DFT results

[r²SCAN] orthorhombic SrSi6N8 [No. 44], absolute temperature 600 K: force from third-order IFCs as % of that from second-order IFCs at classical thermal displacements = 16, four-phonon percentage of the total scattering rate of heat-carrying phonons = 15, percentage of lattice thermal conductivity from wave-like tunnelling = 9
[r²SCAN] orthorhombic Ni5Zn3 [No. 65]: unscreened plasma frequency = 4.48 eV, root-mean-square Fermi velocity = 3.72 ×10⁵ m/s, ρ_0 × λ = 11.0 ×10⁻¹⁶ Ω m², minimum unscreened plasma frequency = 3.99 eV, ω_p,max = 5.07 eV, resistivity × MFP along the best axis = 9.09 ×10⁻¹⁶ Ω m²
[r²SCAN] hexagonal SrCuAs [No. 194], (10-12) surface plane, outermost layer CuAs, subsurface 2 Sr: surface energy per unit area = 0.82 J m⁻²
[r²SCAN+rVV10 shifted to the HSE06 gap] monoclinic C20H12CuN2O4 [No. 15]: direct absorption onset at α = 1 μm⁻¹ = 3.44 eV, calculated absorption threshold measured from the band-gap energy = 0.00 eV, direct absorption onset at α = 10 μm⁻¹ = 4.39 eV, direct absorption coefficient at 589 nm = 0.00 per μm, theoretical maximum power conversion efficiency of a 0.5 μm thick solar cell from direct absorption = 1.0 %